{"compound": "BaBe₂Si₂O₇", "space_group": "Pmn2₁", "method": "r²SCAN", "modulus of rigidity [GPa]": 70, "E-modulus [GPa]": 168}
{"compound": "TiMo₄Fe₃", "space_group": "R3̄m", "method": "r²SCAN", "modulus of rigidity [GPa]": 81, "E-modulus [GPa]": 214}
{"compound": "ilmenite sodium bismuthate(V)", "space_group": "R3̄", "method": "r²SCAN", "modulus of rigidity [GPa]": 32, "E-modulus [GPa]": 82}
{"compound": "Nb₃Te₂", "space_group": "I4/mmm", "method": "r2SCAN+rVV10", "modulus of rigidity [GPa]": 33, "E-modulus [GPa]": 84}
{"compound": "NiPtO₃", "space_group": "R3̄", "method": "r2SCAN+U", "modulus of rigidity [GPa]": 79.2, "E-modulus [GPa]": 210, "Poisson's ratio ν": 0.33, "D_calc [g/cm³]": 9.47, "modulus of hydrostatic compression [GPa]": 200, "universal elastic anisotropy index": 0.43}
{"compound": "Cs₃MgH₅", "space_group": "I4/mcm", "method": "r²SCAN", "modulus of rigidity [GPa]": 8.5, "E-modulus [GPa]": 20.8, "Poisson's ratio ν": 0.22, "D_calc [g/cm³]": 3.21, "modulus of hydrostatic compression [GPa]": 12.2, "universal elastic anisotropy index": 0.15}
{"compound": "beta-strontium cyanamide", "space_group": "R3̄m", "method": "r²SCAN", "modulus of rigidity [GPa]": 13, "E-modulus [GPa]": 36}
{"compound": "Ho₂W₂C₃", "space_group": "C2/m", "method": "r²SCAN", "modulus of rigidity [GPa]": 121, "E-modulus [GPa]": 297}
{"compound": "YNi2B2", "space_group": "C2/c", "method": "r²SCAN", "modulus of rigidity [GPa]": 75, "E-modulus [GPa]": 196}
{"compound": "CuHgBeAlTe₄", "space_group": "I4̄", "method": "r2SCAN+rVV10", "modulus of rigidity [GPa]": 24, "E-modulus [GPa]": 64}
{"compound": "spinel MnFe2O4", "space_group": "Fd-3m", "method": "r2SCAN+U", "modulus of rigidity [GPa]": 65, "E-modulus [GPa]": 172}
{"compound": "Ge₅Te₆", "space_group": "C2/m", "method": "r2SCAN+rVV10", "modulus of rigidity [GPa]": 18.3, "E-modulus [GPa]": 48.1, "Poisson's ratio ν": 0.32, "D_calc [g/cm³]": 6.34, "modulus of hydrostatic compression [GPa]": 43.1, "universal elastic anisotropy index": 0.41}
{"compound": "MnCoAs", "space_group": "Pnma", "method": "r²SCAN", "modulus of rigidity [GPa]": 66.8, "E-modulus [GPa]": 161, "Poisson's ratio ν": 0.20, "D_calc [g/cm³]": 7.87, "modulus of hydrostatic compression [GPa]": 88.0, "universal elastic anisotropy index": 0.17}
{"compound": "CaMn2As2", "space_group": "P-3m1", "method": "r²SCAN", "modulus of rigidity [GPa]": 39.7, "E-modulus [GPa]": 97.1, "Poisson's ratio ν": 0.22, "D_calc [g/cm³]": 4.62, "modulus of hydrostatic compression [GPa]": 58.4, "universal elastic anisotropy index": 0.13}
{"compound": "Tl2ZnSnTe4", "space_group": "I-42m", "method": "r2SCAN+rVV10", "modulus of rigidity [GPa]": 16.1, "E-modulus [GPa]": 40.5, "Poisson's ratio ν": 0.26, "D_calc [g/cm³]": 7.26, "modulus of hydrostatic compression [GPa]": 27.7, "universal elastic anisotropy index": 0.22}
{"compound": "Dy₂Tl", "space_group": "Pmmn", "method": "r²SCAN", "modulus of rigidity [GPa]": 28.1, "E-modulus [GPa]": 72.7, "Poisson's ratio ν": 0.30, "D_calc [g/cm³]": 10.6, "modulus of hydrostatic compression [GPa]": 59.0, "universal elastic anisotropy index": 0.79}